Within r2SCAN+rVV10 with HSE06 band edges, the Ta(110)–rock salt-structured NaCl(001) interface is found to have a Schottky barrier height for electrons of 2.09 eV. Electrons in rhombohedral barium hexafluoronickelate(IV) [R-3m] was studied in r2SCAN+U + spin-orbit coupling, where its Seebeck coefficient α for a doping density of 1e+18/cm³ at 600 K equals -865 uV/K, its Seebeck coefficient α for a doping density of 1e+19/cm³ at 600 K equals -667 uV/K, its Seebeck coefficient α for a doping density of 1e+20/cm³ at 600 K equals -468 uV/K and its Seebeck coefficient α for a doping density of 1e+21/cm³ at 600 K equals -269 uV/K. triclinic C<sub>16</sub>H<sub>10</sub>BrNO<sub>2</sub> [P-1] was studied in r2SCAN+rVV10, where its shortest C–H distance equals 1.08 Å, its shortest C–O distance equals 1.21 Å, its d<sub>NN</sub>(C–C) equals 1.34 Å, its shortest C–N distance equals 1.41 Å and its shortest C–Br distance equals 1.87 Å. tetragonal MgAs<sub>4</sub>(100) on a tetragonal SnO(001) substrate was studied in r2SCAN+rVV10, where its work per unit area to separate the interface into two free surfaces equals 0.26 J/m2, its shortest nearest-neighbour distance across the interface equals 2.91 Å and its interface dipole potential step ΔV equals 0.45 eV. Within r²SCAN, tetragonal V<sub>2</sub>CoPd [P4/mmm] is found to have a formation energy from the elements of -0.1 eV per atom. Within r²SCAN, monoclinic Cu<sub>3</sub>Ag [P2<sub>1</sub>/m] is found to have an average QTAIM atomic volume of Cu of 12.0 Å^3 and an average QTAIM atomic volume of Ag of 15.7 Å^3. orthorhombic CaSn<sub>2</sub> [Cmmm] was studied in r²SCAN, where its plasma energy equals 5.54 eV, its RMS Fermi velocity equals 9.41 ×10⁵ m/s, its product of electrical resistivity ρ and carrier mean free path λ equals 16.1 ×10⁻¹⁶ Ω m², its min. plasma freq. equals 4.59 eV, its highest plasma frequency ω<sub>p</sub> in any direction equals 6.60 eV and its figure of merit ρλ along the optimal transport axis equals 11.8 ×10⁻¹⁶ Ω m². Interstitial Cl in amorphous Ta2O5 was studied in HSE (remark: this method missed its lab check; a learned potential made the glass), where its σ of the vertical level E − E<sub>V</sub> over sites, q = 0 → -1 equals 0.18 eV and its σ of the vertical level E − E<sub>V</sub> over sites, q = -1 → 0 equals 0.20 eV. Within LDA, MnP-type WP [Pnma] is found to have an electronic density of states near the Fermi level (within about 0.2 eV) of 0.409 states/eV per atom. F-43m BeTe(100) on P-4m2 InGaAs2(001) [zincblende (100)], fit 4 was studied in r2SCAN+rVV10 with dielectric-dependent hybrid r2SCAN band edges (remark: not checked against measurements), where its E<sub>v</sub>(BeTe) - E<sub>v</sub>(InGaAs<sub>2</sub>) equals -0.26 eV and its E<sub>c</sub>(BeTe) - E<sub>c</sub>(InGaAs<sub>2</sub>) equals 1.87 eV. trigonal Co<sub>2</sub>AgCu [P3m1] was studied in EAM (force field), where its shear modulus (VRH average) equals 42.14 GPa, its VRH-averaged elastic modulus E equals 115.0 GPa, its elastic tensor component C<sub>11</sub> equals 196.1 GPa, its elastic tensor component C<sub>12</sub> equals 122.1 GPa, its elastic tensor component C<sub>13</sub> equals 97.69 GPa and its elastic tensor component C<sub>33</sub> equals 244.8 GPa. Within HSE, orthorhombic LaNdTe<sub>3</sub> [Pnma] (remark: 4f levels left out) is found to have a calculated VBM–CBM gap of 0.5 eV.